First-principles data

Ca5Cu2Rh2O12 [P1]
functional: r²SCAN
Pugh ratio (K/G): 2.48
P-wave velocity VP: 5.76 km s⁻¹
S-wave velocity VS: 2.95 km s⁻¹
Debye sound velocity vD: 3.30 km s⁻¹
Debye temperature θD: 422 K
minimum phonon thermal conductivity: 1.2 W/mK

La5 P6 Sc1 [C2/m]
functional: r²SCAN
D(E) averaged from about 0.4 eV below to about 0.4 eV above EF: 0.109 states/eV per atom

Hf2 Na2 Sn1 Te6 [C2/m]
functional: r²SCAN+rVV10
mean Bader charge on sodium atoms: 0.85 e
mean Bader charge on hafnium atoms: 1.87 e
mean Bader charge on tin atoms: 0.77 e
mean Bader charge on tellurium atoms: -1.04 e

Mo1 Nb1 S3 Se1 [P1], Cl_Se defect, 1 in 6
functional: r²SCAN
remark: doubtful: it includes the strain energy of another functional's geometry
ΔE_sub: -1.1 eV

Cs2ZnSnTe4 [I-42m], (100) surface, 9.0 Å film
functional: GGA-PBEsol
E_surf: 0.2 J m⁻²

Ba2 Cu1 Pt3 Sn4 [P-4m2]
functional: r²SCAN
absolute value of eQV_zz/h at the copper nucleus: 4.04 MHz
Cu NQR frequency ν_NQR (highest line): 2.02 MHz

Ba4 S1 [Pm-3m]
functional: r²SCAN+rVV10
Ba 5p orbital occupancy per atom: 6.0
EF-referenced center of mass of the occupied Ba 5p partial DOS: -14.54 eV
S 3p orbital occupancy per atom: 5.5
EF-referenced center of mass of the occupied S 3p partial DOS: -3.62 eV

Sc2ZrPd4Si4 [Immm]
functional: r²SCAN
remark: metallic, and in good metals electrons carry most of the heat
Pugh ratio (K/G): 1.88
P-wave velocity VP: 6.27 km s⁻¹
S-wave velocity VS: 3.50 km s⁻¹
Debye sound velocity vD: 3.89 km s⁻¹
Debye temperature θD: 460 K
minimum phonon thermal conductivity: 1.2 W/mK

α-Al2O3 [R-3c], V_O–H_i
functional: PBE0
metastable transition level ε(-/2-) measured from the VBM: 8.19 eV
metastable transition level ε(2-/3-) measured from the VBM: 8.19 eV

Mg2 O5 S1 [C2/m]
functional: r²SCAN
density of states effective mass for electrons: 0.51 m₀
NC (300 K): 9e+18 per cm³
CB1–CB2 separation: 2.21 eV
hole effective mass mp*: 5.8 m₀
hole density-of-states effective mass: 9.1 m₀
300 K effective density of valence-band states NV: 6.9e+20 per cm³

Ba1 Bi1 O6 Sb1 [P-31c], V_Sb defect
functional: r²SCAN with HSE06 band edges
unpaired-electron count n_unp at a net charge of -5: 0.00

Ge4S7Te [Pm]
functional: r²SCAN+D3(BJ)
D(E) averaged from about 0.4 eV below to about 0.4 eV above EF: 0.157 states/eV per atom

Ag6 F8 Pd1 [P-31m]
functional: r²SCAN
Vzz at the Ag nucleus: 5.19 ×10²¹ V/m²
electric field gradient asymmetry η at the silver nucleus: 0.04

Ag1 Au2 Y2 [P4/mbm]
functional: r²SCAN
width of the hyperbolic region: 0.00 eV
average imaginary part of the interband relative permittivity (800–2500 nm): 32

B1 Ga1 O3 [Pnma]
functional: r²SCAN
elastic constant C44: 128 GPa
elastic constant C55: 101 GPa
elastic constant C66: 83.6 GPa

Ba2IrO4 [P2/m]
functional: HSE
net spin moment: 0.1 μB per atom